Computed values

Crystal & Space group & Case & Theory & Remark & Result \\
\hline
BaRh2Bi2 & Fddd & - & r2SCAN+rVV10 & - & absorption cross section per unit volume of a small sphere in water from 400 to 700 nm 20 μm²/μm³; absorption cross section per unit volume of a small sphere in water from 700 to 1350 nm 6.7 μm²/μm³ \\
In₂Au₃Ag₆ & C2/m & - & r²SCAN & - & unscreened intraband plasma energy 7.51 eV; minimum unscreened plasma energy over polarizations 6.96 eV; negative of the ratio of the real to the imaginary part of the permittivity at 633 nm 2.5; solar absorptivity of the opaque material 17 %; visible light transmission (VLT) through a 10 nm film 40 %; energy width ΔE of the hyperbolic window 0.00 eV \\
CdGa2Br6 & C2/c & - & HSE & - & calculated bandgap energy 3.69 eV \\
SnTiAgS₄ & Imma & - & HSE & - & calculated direct band gap 0.91 eV \\
C₁₀H₁₅NO₂S & P2₁ & - & r2SCAN+rVV10 & - & ⟨V_Bader⟩(C) 10.0 Å3; ⟨V_Bader⟩(H) 5.9 Å3; ⟨V_Bader⟩(O) 17.3 Å3; ⟨V_Bader⟩(N) 17.9 Å3; ⟨V_Bader⟩(S) 7.3 Å3 \\
BaAg2VS4 & I222 & (010) surface, 7.0 Å film & r²SCAN & doubtful: it includes the strain energy of another functional's geometry & specific surface energy 0.24 J m⁻² \\
Ce₂KBr₆ & C2/m & - & r2SCAN+U & - & saturation magnetization 0.096 T \\
Tl₂KCsSe₄ & I422 & - & GGA-PBEsol & - & polycrystalline longitudinal sound velocity 2.377 km/s; aggregate shear-wave velocity VS 1.314 km/s; θD from elastic constants 138.6 K \\
ZnTiZr₂ & P4₂/mmc & - & PET-MAD-S 1.6 (machine-learned potential) & - & bulk modulus K 93 GPa \\
CoFeSe3 & C2/m & - & r2SCAN+rVV10 & - & net magnetic moment μ 0.00 μB per atom \\
ScYO₂S & P2₁/m & - & r²SCAN & - & EFG tensor eigenvalue Vzz for Y 3.99 ×10²¹ V/m²; η of the EFG at Y 0.36; EFG tensor eigenvalue Vzz for Sc 5.20 ×10²¹ V/m²; η of the EFG at Sc 0.45; Sc quadrupolar coupling magnitude 27.6 MHz; position of the highest-frequency peak in the scandium NQR spectrum 5.80 MHz \\
Ga₂NiY & Cmcm & - & r2SCAN+rVV10 & - & D(E) averaged from about 0.4 eV below to about 0.4 eV above EF 0.389 states/eV per atom \\
HfCuO₃ & P6₃mc & - & r2SCAN+U & - & bulk modulus K 184 GPa \\
PuLaH₂Cl₄ & P6̄m2 & - & r2SCAN+rVV10 & - & E_hull 40 meV/atom; atomisation energy per atom 4.25 eV/atom; density 5.02 g/cm^3; ΔEf with SOC -2.006 eV/atom \\
Bi₂YNa₃Te₆ & C2/m & - & r2SCAN+rVV10 & - & E_form -0.95 eV/atom \\
FeWB (100) & Pnma & B-terminated, with Fe beneath & r²SCAN & - & displacement of surface boron atoms away from the middle of the slab -0.28 Å \\
beta-Li3PO4 & Pmn21 & C on O's site, site 4b at 0.21 0.69 0.4 & r2SCAN with HSE06 band edges & - & 0–0 transition energy for hole capture starting from charge state -1 4.91 eV; lattice relaxation energy for hole capture by the -1 charge state 1.36 eV; avg. phonon energy (h⁺ capture at q = -1) 87 meV; lower bound on the Huang–Rhys factor S for hole capture in charge state -1 15.7; classical activation barrier to radiationless hole capture at a centre of charge -1 2.30 eV; emission maximum assuming radiative hole capture by a center of charge -1 3.54 eV \\
Nb₂Cs₅S₄Cl₉ & Immm & - & GW (G0W0 from r2SCAN) & - & calculated largest spacing between adjacent energy levels near the Fermi level 3.719 eV; calculated energy of the lowest unoccupied state relative to the highest occupied state 3.719 eV \\
KGeAs & P63mc & - & r2SCAN+rVV10 & - & EFG tensor eigenvalue Vzz for K -1.86 ×10²¹ V/m²; η of the EFG at K 0.00; K quadrupolar coupling magnitude 2.71 MHz; position of the highest-frequency peak in the potassium NQR spectrum 1.35 MHz; EFG tensor eigenvalue Vzz for Ge -10.2 ×10²¹ V/m²; η of the EFG at Ge 0.00 \\
Rh2FeSi & Cmcm & - & r²SCAN & - & ⟨V_Bader⟩(Rh) 16.2 Å3; ⟨V_Bader⟩(Fe) 10.6 Å3; ⟨V_Bader⟩(Si) 9.9 Å3 \\
Sn₂Ge₂SeSTe₂ & Pm & - & r²SCAN & - & calculated direct gap Eg,dir 0.510 eV \\
Au₇Co & Fm3̄m & - & GGA-PBEsol & not the ground state & electron spin polarization in an energy window around EF -57.40 %; largest single-site spin moment (m_max) 1.818 μB \\
CuSrTeF & P4/nmm & - & GGA-PBEsol & - & E_form -1.93 eV/atom \\
BiLuO₄ & C2/c & - & GW (G0W0 from r2SCAN) & - & calculated bandgap energy 2.09 eV \\
tetragonal MgF₂(110)/tetragonal XeF₂(101) junction, fit 3 & - & - & r2SCAN+rVV10 & - & W_sep 0.400 J m⁻²; shortest interatomic distance across the interface 2.06 Å; dipole potential step across the interface 0.974 eV \\
MgCdTe2 & R3m & at 300 K & r2SCAN+rVV10 & - & upper cut-off frequency enclosing 50% of the integrated spectral thermal conductivity κ(ω) 26 cm⁻¹; upper cut-off frequency enclosing 90% of the integrated spectral thermal conductivity κ(ω) 64 cm⁻¹ \\
cubic BaMoO₃(111)/rhombohedral Bi₂Se₃(0001) junction & - & - & r2SCAN+rVV10 & - & shortest interatomic distance across the interface 2.45 Å; dipole potential step across the interface -0.720 eV \\
NbTiTe₄ & P2/m & - & r2SCAN+rVV10 & - & interband ε2 at 3 eV 8.1; interband ε2 at 5 eV 7.7 \\
MnNi₂Se₆ & C2/m & - & r2SCAN+SOC & - & Ni orbital magnetic moment (spin quantization axis along b) 0.002 μB \\
a-TiZrTaOx (Ti:Zr:Ta = 67:20:13) & - & - & r2SCAN+rVV10 & a learned potential made the glass; this method failed its lab check; its conductivities tend to be low & κAF(600 K) 1.25 W/(m K) \\
orthorhombic perovskite HfCaO₃ & - & hole carriers & r2SCAN+SOC & - & Seebeck coefficient at 900 K and a carrier concentration of 1e+18 cm⁻³ 833 uV/K; Seebeck coefficient at 900 K and a carrier concentration of 1e+19 cm⁻³ 634 uV/K; Seebeck coefficient at 900 K and a carrier concentration of 1e+20 cm⁻³ 437 uV/K; Seebeck coefficient at 900 K and a carrier concentration of 1e+21 cm⁻³ 248 uV/K \\
linzhiite (FeSi₂) & - & - & SevenNet-l3i5 (machine-learned potential) & - & lowest zone-center optical phonon frequency (negative if imaginary) 250.9 cm⁻¹ \\